CuSr₂O₂Br (R3̄m), Sr-on-Cu antisite (Sr_Cu) by r2SCAN with HSE06 band edges → zero phonon line (hole capture at charge 0) 3.41 eV, relaxation energy (hole capture at charge 0) 0.54 eV, mean phonon energy (hole capture at charge 0) 39 meV, lower bound on the Huang Rhys factor (hole capture at charge 0) 14.1, classical barrier to nonradiative capture (hole capture at charge 0) 3.76 eV, emission peak if radiative (hole capture at charge 0) 2.86 eV
PdSe2 (P21/c), I on Se's site by r2SCAN+rVV10 with HSE06 band edges → zero phonon line (electron capture at charge +1) 0.57 eV, relaxation energy (electron capture at charge +1) 0.20 eV, mean phonon energy (electron capture at charge +1) 18 meV, lower bound on the Huang Rhys factor (electron capture at charge +1) 11.4, classical barrier to nonradiative capture (electron capture at charge +1) 0.17 eV, emission peak if radiative (electron capture at charge +1) 0.37 eV
Sr2ScTaO6 (P21/c), Ti on Ta's site by r2SCAN with HSE06 band edges (remark: further charges may be stable) → zero phonon line (electron capture at charge 0) 4.12 eV, relaxation energy (electron capture at charge 0) 1.04 eV, mean phonon energy (electron capture at charge 0) 59 meV, lower bound on the Huang Rhys factor (electron capture at charge 0) 17.5, classical barrier to nonradiative capture (electron capture at charge 0) 2.29 eV, emission peak if radiative (electron capture at charge 0) 3.08 eV
half-Heusler TiPtGe (F-43m), interstitial H by r2SCAN with HSE06 band edges → zero phonon line (electron capture at charge 0) 1.05 eV, relaxation energy (electron capture at charge 0) 0.13 eV, mean phonon energy (electron capture at charge 0) 33 meV, lower bound on the Huang Rhys factor (electron capture at charge 0) 3.9, classical barrier to nonradiative capture (electron capture at charge 0) 1.66 eV, emission peak if radiative (electron capture at charge 0) 0.92 eV
hafnium iodide (C2/c), Al dopant on a Hf site (Al_Hf) by r2SCAN+rVV10 with HSE06 band edges → zero phonon line (electron capture at charge 0) 1.99 eV, relaxation energy (electron capture at charge 0) 0.84 eV, mean phonon energy (electron capture at charge 0) 18 meV, lower bound on the Huang Rhys factor (electron capture at charge 0) 47.9, classical barrier to nonradiative capture (electron capture at charge 0) 0.39 eV, emission peak if radiative (electron capture at charge 0) 1.14 eV
Cu2MgGeTe4 (I-42m), Sb on Ge's site by r2SCAN+rVV10 with HSE06 band edges → zero phonon line (hole capture at charge 0) 0.48 eV, relaxation energy (hole capture at charge 0) 0.07 eV, emission peak if radiative (hole capture at charge 0) 0.41 eV, emission width at 300 K (hole capture at charge 0) 0.15 eV
Ta2Ni3S8 (Pbam), Ni on Ta's site by r2SCAN with HSE06 band edges → zero phonon line (electron capture at charge +1) 0.80 eV, relaxation energy (electron capture at charge +1) 0.39 eV, mean phonon energy (electron capture at charge +1) 7 meV, lower bound on the Huang Rhys factor (electron capture at charge +1) 53.1, classical barrier to nonradiative capture (electron capture at charge +1) 0.11 eV, emission peak if radiative (electron capture at charge +1) 0.41 eV
LiGaW2O8 (P2/c), F on O's site, site 4g at 0.37 0.38 0.43 by r2SCAN with HSE06 band edges → zero phonon line (hole capture at charge 0) 3.69 eV, relaxation energy (hole capture at charge 0) 0.87 eV, mean phonon energy (hole capture at charge 0) 84 meV, lower bound on the Huang Rhys factor (hole capture at charge 0) 10.4, classical barrier to nonradiative capture (hole capture at charge 0) 2.28 eV, emission peak if radiative (hole capture at charge 0) 2.82 eV
aluminium trifluoride (Cmcm), Cu at an interstitial site (Cuᵢ) by r2SCAN with HSE06 band edges → zero phonon line (hole capture at charge 0) 6.93 eV, relaxation energy (hole capture at charge 0) 1.53 eV, emission peak if radiative (hole capture at charge 0) 5.40 eV, emission width at 300 K (hole capture at charge 0) 0.73 eV
Sn₂Na₃ClF₆ (R3̄c), H at an interstitial site (Hᵢ) by r2SCAN with HSE06 band edges → zero phonon line (hole capture at charge 0) 2.42 eV, relaxation energy (hole capture at charge 0) 1.24 eV, mean phonon energy (hole capture at charge 0) 40 meV, lower bound on the Huang Rhys factor (hole capture at charge 0) 30.6, classical barrier to nonradiative capture (hole capture at charge 0) 0.28 eV, emission peak if radiative (hole capture at charge 0) 1.18 eV
wurtzite-derived Mg₂SbN₃, Sb-on-Mg antisite (Sb_Mg) by r2SCAN with HSE06 band edges (remark: further charges may be stable) → zero phonon line (hole capture at charge +2) 1.42 eV, relaxation energy (hole capture at charge +2) 0.53 eV, mean phonon energy (hole capture at charge +2) 67 meV, lower bound on the Huang Rhys factor (hole capture at charge +2) 7.9, classical barrier to nonradiative capture (hole capture at charge +2) 0.38 eV, emission peak if radiative (hole capture at charge +2) 0.89 eV
2H-tungsten(IV) sulfide (P6₃/mmc), Ga dopant on a W site (Ga_W) by r2SCAN+rVV10 with HSE06 band edges (remark: further charges may be stable) → zero phonon line (electron capture at charge 0) 1.08 eV, relaxation energy (electron capture at charge 0) 0.07 eV, emission peak if radiative (electron capture at charge 0) 1.01 eV, emission width at 300 K (electron capture at charge 0) 0.14 eV
BaNb2O6 (Pbam), Co on Nb's site by r2SCAN with HSE06 band edges → zero phonon line (electron capture at charge -1) 2.38 eV, relaxation energy (electron capture at charge -1) 0.72 eV, mean phonon energy (electron capture at charge -1) 80 meV, lower bound on the Huang Rhys factor (electron capture at charge -1) 9.0, classical barrier to nonradiative capture (electron capture at charge -1) 0.95 eV, emission peak if radiative (electron capture at charge -1) 1.66 eV
4H-carborundum, Ba dopant on a Si site (Ba_Si), position 2a, x/a = 0, y/b = 0, z/c = 0 by r2SCAN with HSE06 band edges → zero phonon line (hole capture at charge -1) 1.65 eV, relaxation energy (hole capture at charge -1) 0.29 eV, mean phonon energy (hole capture at charge -1) 76 meV, classical barrier to nonradiative capture (hole capture at charge -1) 1.56 eV, emission peak if radiative (hole capture at charge -1) 1.35 eV, emission width at 300 K (hole capture at charge -1) 0.37 eV
CsPrS2 (R-3m), Pr on Cs's site by r2SCAN+rVV10 with HSE06 band edges (remark: further charges may be stable) → zero phonon line (hole capture at charge +1) 2.51 eV, relaxation energy (hole capture at charge +1) 0.53 eV, mean phonon energy (hole capture at charge +1) 24 meV, lower bound on the Huang Rhys factor (hole capture at charge +1) 22.3, classical barrier to nonradiative capture (hole capture at charge +1) 1.86 eV, emission peak if radiative (hole capture at charge +1) 1.98 eV
SrCa2Se3 (P-3m1), N on Se's site, site 2d at 1/3 2/3 0.82 by r2SCAN+rVV10 with HSE06 band edges → zero phonon line (electron capture at charge 0) 1.92 eV, relaxation energy (electron capture at charge 0) 0.66 eV, mean phonon energy (electron capture at charge 0) 22 meV, lower bound on the Huang Rhys factor (electron capture at charge 0) 30.6, classical barrier to nonradiative capture (electron capture at charge 0) 0.60 eV, emission peak if radiative (electron capture at charge 0) 1.26 eV
CNAS (NbAl₃Ca₃Si₂O₁₄), vacant Al site (Va_Al) by r2SCAN with HSE06 band edges (remark: further charges may be stable) → zero phonon line (electron capture at charge +1) 3.37 eV, classical barrier to nonradiative capture (electron capture at charge +1) 0.00 eV
potassium silver arsenide K₃Ag₃As₂ (R3̄m), vacant As site (Va_As) by r2SCAN+rVV10 with HSE06 band edges → zero phonon line (hole capture at charge 0) 1.49 eV, relaxation energy (hole capture at charge 0) 0.18 eV, mean phonon energy (hole capture at charge 0) 16 meV, lower bound on the Huang Rhys factor (hole capture at charge 0) 11.1, classical barrier to nonradiative capture (hole capture at charge 0) 2.41 eV, emission peak if radiative (hole capture at charge 0) 1.31 eV
Bi2Pt2O7 (Fd-3m), interstitial Pt by r2SCAN with HSE06 band edges → zero phonon line (hole capture at charge -3) 1.47 eV, relaxation energy (hole capture at charge -3) 0.64 eV, mean phonon energy (hole capture at charge -3) 20 meV, lower bound on the Huang Rhys factor (hole capture at charge -3) 31.8, classical barrier to nonradiative capture (hole capture at charge -3) 0.27 eV, emission peak if radiative (hole capture at charge -3) 0.83 eV
silver titanium oxide Ag₂Ti₄O₉ (C2/m), Al dopant on a Ti site (Al_Ti), 4i Wyckoff site with reduced coordinates (0.3, 0, 0.61) by r2SCAN with HSE06 band edges (remark: further charges may be stable) → zero phonon line (electron capture at charge 0) 2.39 eV, relaxation energy (electron capture at charge 0) 0.68 eV, mean phonon energy (electron capture at charge 0) 64 meV, lower bound on the Huang Rhys factor (electron capture at charge 0) 10.6, classical barrier to nonradiative capture (electron capture at charge 0) 1.08 eV, emission peak if radiative (electron capture at charge 0) 1.71 eV
strontium tantalum nitride Sr₂TaN₃ (C2/c), Sr-on-Ta antisite (Sr_Ta) by r2SCAN with HSE06 band edges → zero phonon line (hole capture at charge -3) 2.29 eV, relaxation energy (hole capture at charge -3) 0.55 eV, mean phonon energy (hole capture at charge -3) 40 meV, lower bound on the Huang Rhys factor (hole capture at charge -3) 13.6, classical barrier to nonradiative capture (hole capture at charge -3) 1.37 eV, emission peak if radiative (hole capture at charge -3) 1.74 eV
barium metagermanate (P2₁2₁2₁), Al dopant on a Ge site (Al_Ge) by r2SCAN with HSE06 band edges → zero phonon line (electron capture at charge 0) 3.83 eV, relaxation energy (electron capture at charge 0) 1.59 eV, mean phonon energy (electron capture at charge 0) 47 meV, emission peak if radiative (electron capture at charge 0) 2.24 eV, emission width at 300 K (electron capture at charge 0) 0.76 eV
gallium aluminum oxide GaAl₃O₆ (R3̄), native O interstitial (Oᵢ) by r2SCAN with HSE06 band edges (remark: further charges may be stable) → zero phonon line (hole capture at charge -2) 3.80 eV, relaxation energy (hole capture at charge -2) 1.83 eV, mean phonon energy (hole capture at charge -2) 50 meV, lower bound on the Huang Rhys factor (hole capture at charge -2) 36.6, classical barrier to nonradiative capture (hole capture at charge -2) 0.53 eV, emission peak if radiative (hole capture at charge -2) 1.97 eV
magnesium orthovanadate (R3̄m), vacant Mg site (Va_Mg) by r2SCAN with HSE06 band edges (remark: further charges may be stable) → zero phonon line (electron capture at charge -1) 3.61 eV, relaxation energy (electron capture at charge -1) 0.80 eV, mean phonon energy (electron capture at charge -1) 76 meV, lower bound on the Huang Rhys factor (electron capture at charge -1) 10.5, classical barrier to nonradiative capture (electron capture at charge -1) 2.46 eV, emission peak if radiative (electron capture at charge -1) 2.81 eV